First-principles data

BaSc2P2 (barium scandium phosphide) (#164) was studied in r²SCAN (remark: The state that began with all its spins parallel has moments of quite other sizes, and lies 11 meV per spin above this order in r2SCAN+rVV10, which is far more than in the model. So its spins don't follow the model, and none of these values can be relied on), where its Curie Weiss temperature equals 148 K.
TlCaMnCl5 (thallium calcium manganese chloride) (#15) was studied in r²SCAN+U+rVV10, where its Curie Weiss temperature equals -1.5 K.
Within r²SCAN, Cs3OsF7 (P4/mbm) is found to have a Curie Weiss temperature of -0.53 K.
quadruple perovskite Cs4Bi2MnCl12 was studied in r²SCAN+U+rVV10, where its Curie Weiss temperature equals -1.8 K.
Within r²SCAN+U, SrEuNiO2Br2 (#107) is found to have a Curie Weiss temperature of -30 K.
Co3Ge (P63/mmc) was studied in r²SCAN, where its Curie Weiss temperature equals 896 K.
Within r²SCAN, intermetallic YV6Sn4 (#166) (remark: With all its spins parallel, the crystal lies 53 meV per spin above this order in r2SCAN, which is far more than in the model. So its spins don't follow the model, and none of these values can be relied on) is found to have a Curie Weiss temperature of 3610 K.
Within r²SCAN+U, NiP2TeO8 (#2) is found to have a Curie Weiss temperature of -1.2 K.
Within r²SCAN, Ba2AlRuO6 (barium aluminum ruthenium oxide) (#225) is found to have a Curie Weiss temperature of -302 K.
Ag2Ni3F8 (silver nickel fluoride) (#12) was studied in r²SCAN+U, where its Curie Weiss temperature equals 8.0 K.
A15 V3Ge (Pm-3n) was studied in r²SCAN, where its Curie Weiss temperature equals 9.2 K.
Within r²SCAN, SrCaYRuO6 (#7) is found to have a Curie Weiss temperature of -160 K.
Within r²SCAN+U+rVV10, CeMnI6 (P-31m) is found to have a Curie Weiss temperature of 3.5 K.
ZnPdScO4 (C2/c) was studied in r²SCAN, where its Curie Weiss temperature equals -22 K.
chromium nitride (CrN) (#194) was studied in r²SCAN, where its Curie Weiss temperature equals -1080 K.
Within r²SCAN, Gd3Si2S8Br (#15) is found to have a Curie Weiss temperature of 2.3 K.
Within r²SCAN+U+rVV10, TlMoH2Cl8 (#2) is found to have a Curie Weiss temperature of 9.7 K.
AgGeF6 (#12) was studied in r²SCAN+rVV10, where its Curie Weiss temperature equals -7.6 K.
SrMnPoO6 (#149) was studied in r²SCAN, where its Curie Weiss temperature equals -58 K.
intermetallic Ti2IrZn2 (#65) was studied in r²SCAN, where its Curie Weiss temperature equals 352 K.
BCAO (BaCo2(AsO4)2) (#148) was studied in r²SCAN+U, where its Curie Weiss temperature equals 35 K. As measured, it has a Curie-Weiss temperature of 35 K (single crystal, in the basal plane, Curie-Weiss fit above 150 K).
Within r²SCAN, Ba2CuRuO6 (barium copper ruthenium oxide) (#139) is found to have a Curie Weiss temperature of 151 K.
Ni5SnO4(BO3)2 (Pnma) was studied in r²SCAN+U, where its Curie Weiss temperature equals -36 K.
AgNiF5 (silver nickel fluoride) (#15) was studied in r²SCAN+U, where its Curie Weiss temperature equals -54 K.